Sc$_3$I$_7$Br (P3m1) | r2SCAN+rVV10 | energy above hull 15 meV/atom | cohesive energy 3.66 eV/atom | states at Fermi level 0.38 per eV per atom | unenhanced Sommerfeld coefficient 9.9 mJ/(mol K²) | density 4.71 g/cm³ | formation energy with spin-orbit coupling -1.435 eV/atom
MgPd8 (I4/mmm) | r2SCAN | energy above hull 4 meV/atom | cohesive energy 4.06 eV/atom | states at Fermi level 1.35 per eV per atom | unenhanced Sommerfeld coefficient 28.62 mJ/(mol K²) | density 10.78 g/cm³
PtAg$_2$Au (R$\bar{3}$m) | r2SCAN | energy above hull 14 meV/atom | cohesive energy 3.78 eV/atom | states at Fermi level 0.33 per eV per atom | unenhanced Sommerfeld coefficient 3.12 mJ/(mol K²) | density 15.17 g/cm³ | formation energy with spin-orbit coupling -0.059 eV/atom
LiGdCu$_2$As$_2$ (P$\bar{3}$m1) | r2SCAN | energy above hull 0.0 meV/atom | cohesive energy 4.00 eV/atom | states at Fermi level 0.04 per eV per atom | unenhanced Sommerfeld coefficient 0.60 mJ/(mol K²) | density 7.37 g/cm³
Ni5Si3 (P63/mcm) | r2SCAN | energy above hull 38 meV/atom | cohesive energy 5.14 eV/atom | states at Fermi level 0.38 per eV per atom | unenhanced Sommerfeld coefficient 7.12 mJ/(mol K²) | density 7.05 g/cm³
Ca$_5$MgIn$_6$ (Immm) | r2SCAN | energy above hull 31 meV/atom | cohesive energy 2.73 eV/atom | states at Fermi level 0.33 per eV per atom | unenhanced Sommerfeld coefficient 9.2 mJ/(mol K²) | density 4.63 g/cm³
ScNiAl$_3$ (Pnma) | r2SCAN | energy above hull 36 meV/atom | cohesive energy 4.47 eV/atom | states at Fermi level 0.45 per eV per atom | unenhanced Sommerfeld coefficient 5.30 mJ/(mol K²) | density 3.80 g/cm³
Ti$_3$Pt$_2$Au (P4/mmm) | r2SCAN | energy above hull 34 meV/atom | cohesive energy 5.60 eV/atom | states at Fermi level 0.67 per eV per atom | unenhanced Sommerfeld coefficient 9.54 mJ/(mol K²) | density 12.76 g/cm³ | formation energy with spin-orbit coupling -0.804 eV/atom
NaNp$_2$F$_8$ (P$\bar{1}$) | r2SCAN | energy above hull 23 meV/atom | cohesive energy 5.43 eV/atom | states at Fermi level 0.73 per eV per atom | unenhanced Sommerfeld coefficient 19.0 mJ/(mol K²) | density 6.95 g/cm³ | formation energy with spin-orbit coupling -3.878 eV/atom
La4Zn3Ge (P4/mmm) | r2SCAN | energy above hull 90 meV/atom | cohesive energy 3.44 eV/atom | states at Fermi level 0.96 per eV per atom | unenhanced Sommerfeld coefficient 18.16 mJ/(mol K²) | density 6.42 g/cm³
Sr$_2$PtZn (P2$_1$/m) | r2SCAN | energy above hull 0.0 meV/atom | cohesive energy 3.32 eV/atom | states at Fermi level 0.57 per eV per atom | unenhanced Sommerfeld coefficient 5.36 mJ/(mol K²) | density 6.32 g/cm³ | formation energy with spin-orbit coupling -0.616 eV/atom
Pd$_2$AgZn$_3$ (P4/mmm) | r2SCAN | energy above hull 25 meV/atom | cohesive energy 2.98 eV/atom | states at Fermi level 0.29 per eV per atom | unenhanced Sommerfeld coefficient 4.14 mJ/(mol K²) | density 9.88 g/cm³